Calculated properties

1. MgZnO2 in Pmn21: rigid-ion Morse (force field) volume of the conventional unit cell 94.75 Å³, number of formula units Z 2
2. MgCrAs in Pnma: GGA-PBE volume of the conventional unit cell (12 atoms) 207.0 Å³
3. Sr₂Ca₄TeSe₅ in C2, No. 5: HSE06 volume of the conventional unit cell 691.2 Å³, number of atoms in the cell 24, volume per atom 28.80 Å³
4. Li₂GeSe₂S in Cc, No. 9: GGA-PBE volume of the conventional unit cell (Z = 4) 552.5 Å³
5. LiBeP in P4/nmm: HSE06 volume of the conventional unit cell (6 atoms) 77.34 Å³
6. KTlS in P2₁/m, No. 11: r²SCAN+rVV10 volume of the conventional unit cell (6 atoms) 184.0 Å³
7. RaPtCl₆ in R-3m, No. 166: r²SCAN volume of the conventional unit cell (hexagonal axes) 641.7 Å³, number of formula units Z 3
8. K₂Zn₂W₃O₁₂ in R3, No. 146: r²SCAN volume of the conventional unit cell (hexagonal axes) 913.1 Å³, number of atoms in the cell 57, volume per atom 16.02 Å³
9. SrCuPb in P63/mmc: vdW-DF-C09 volume of the conventional unit cell 155.4 Å³, number of formula units Z 2
10. CdZrGeO5 in C2/c: r²SCAN volume of the conventional unit cell 453.6 Å³, number of atoms in the cell 32
11. Mg₄ZnCdO₆ in C2, No. 5: ωB97X volume of the conventional unit cell 246.2 Å³, number of atoms in the cell 24
12. DyCuGe in P6₃mc, No. 186: revPBE volume of the conventional unit cell (6 atoms) 117.2 Å³
13. InAlPAs in P3m1, No. 156: r²SCAN volume of the conventional unit cell 97.00 Å³, number of formula units Z 1
14. NiCo2S4 in Fd-3m: r²SCAN volume of the conventional unit cell (56 atoms) 804.2 Å³, volume per atom 14.36 Å³
15. Pd₄Se in P-42₁c, No. 114: GGA-PBEsol volume of the conventional unit cell 153.4 Å³, number of formula units Z 2
16. InSnSb in R3m, No. 160: r²SCAN volume of the conventional unit cell (hexagonal axes) 536.9 Å³, number of atoms in the cell 18, volume per atom 29.83 Å³
17. Ag₂BaSiSe₄ in I-42m, No. 121: r²SCAN+rVV10 volume of the conventional unit cell (Z = 2) 411.2 Å³
18. Mg₃Ni₂Fe₃GaO₁₁ in R3m, No. 160: r²SCAN+U volume of the conventional unit cell (hexagonal axes) 644.4 Å³, number of formula units Z 3, volume per atom 10.74 Å³
19. Li2ScBiS4 in C2/m: GGA-PBE volume of the conventional unit cell (16 atoms) 321.2 Å³
20. RbLaS₂ in P-3m1, No. 164: GGA-PBEsol volume of the conventional unit cell (Z = 1) 120.5 Å³, volume per atom 30.12 Å³
21. Fe2O3 in P3m1: r²SCAN+U volume of the conventional unit cell (40 atoms) 444.0 Å³, volume per atom 11.10 Å³
22. LaPdAs in P63/mmc: r²SCAN volume of the conventional unit cell 134.6 Å³, number of formula units Z 2
23. FeCo₂Zn in Fm-3m, No. 225: GGA-PBEsol volume of the conventional unit cell (16 atoms) 176.4 Å³
24. Hf₃Pt₃ZnSb₂ in Imm2, No. 44: HSE06 volume of the conventional unit cell 372.4 Å³, number of formula units Z 2, volume per atom 20.69 Å³